First-principles data

[DFT-r2SCAN] ScGa3O3 (space group C2/m): magnetic moment per formula unit = 0.00 μB
[r²SCANh] K4Cu2Te2S (space group C2/c): net moment per formula unit = 0.00 μB
[DFT-r2SCAN] rhombohedral Ba2Pd3Pt (space group R-3m): magnetic moment per formula unit = 0.00 μB
[r²SCAN+U] CaMn4O8 (space group R-3m): magnetic moment per formula unit = 4.07 μB
[TM] cubic CrRuFeAl (space group F-43m) (remark: another spin order may be lower): net moment per formula unit = 1.01 μB
[DFT-r2SCAN] Li2Sb (space group P-62m): total spin moment = 0.00 μB per formula unit
[revPBE] monoclinic LiVP3O10H (space group C2) (remark: another spin order may be lower): net magnetic moment = 2.00 μB per formula unit
[DFT-r2SCAN] Li3YSb2 (space group P-3m1): total spin moment = 0.00 μB/formula unit
[r²SCAN+U] triclinic Na3Fe2O5 (space group P1): net moment = 4.0 μB/formula unit
[DFT-r2SCAN] tetragonal AuInPb (space group P4_2/mmc): total spin moment = 0.00 μB/formula unit
[PBE+U] orthorhombic Eu3Rh2Si2 (space group Pbcm) (remark: another spin order may be lower): total spin moment = 21.23 μB per formula unit
[DFT-r2SCAN] orthorhombic RhPdPt (space group Pmmn): total spin moment per formula unit = 0.00 μB